{"compound": "tetragonal FrTl2Cl3", "space_group": "I4/mmm, #139", "method": "PBEsol", "harmonic mean of the directional hole effective masses [m_0]": 0.710}
{"compound": "tetragonal BeAl2SiAs4", "space_group": "I-42m, #121", "method": "mBJ", "harmonic mean of the directional hole effective masses [m_0]": 0.297}
{"compound": "monoclinic AgInGa4Te3SSe4", "space_group": "Cm, #8", "method": "PBEsol", "remark": "doubtful", "harmonic mean of the directional hole effective masses [m_0]": 0.209}
{"compound": "monoclinic C16F8I2", "space_group": "P2_1/c, #14", "system": "under 6 GPa", "method": "rVV10", "harmonic mean of the directional hole effective masses [m_0]": 1.653}
{"compound": "rhombohedral Al7P5Sb2", "space_group": "R3m, #160", "method": "r2SCAN+D3(BJ)", "harmonic mean of the directional hole effective masses [m_0]": 0.283}
{"compound": "monoclinic C5H13Cl3N2Mg", "space_group": "P2_1, #4", "method": "LAK", "harmonic mean of the directional hole effective masses [m_0]": 5.211}
{"compound": "rhombohedral LiCuHfBr6", "space_group": "R3, #146", "method": "PBEsol", "harmonic mean of the directional hole effective masses [m_0]": 1.505, "Voigt–Reuss–Hill shear modulus [GPa]": 5.89, "Hill-averaged Young's modulus [GPa]": 14.76, "Γ-point frequency of the computational cell's topmost phonon branch [cm⁻¹]": 259.1}
{"compound": "rhombohedral CsKLuInCl6", "space_group": "R3, #146", "method": "optB88-vdW", "remark": "doubtful", "harmonic mean of the directional hole effective masses [m_0]": 1.067}
{"compound": "monoclinic Sr2Y2O2S3", "space_group": "C2/m, #12", "system": "same cell size and shape as Sr2Bi2O2S3", "method": "EV93", "remark": "doubtful", "harmonic mean of the directional hole effective masses [m_0]": 0.780}
{"compound": "Nb2Rh2AlSb", "space_group": "I-42d", "method": "MS0", "harmonic mean of the directional hole effective masses [m_0]": 0.328}
{"compound": "tetragonal Cu4TiTe4", "space_group": "I-42m, #121", "method": "TASK", "harmonic mean of the directional hole effective masses [m_0]": 0.861}
{"compound": "orthorhombic PbHg4SeTe4", "space_group": "Imm2, #44", "method": "PBEsol", "harmonic mean of the directional hole effective masses [m_0]": 2.183}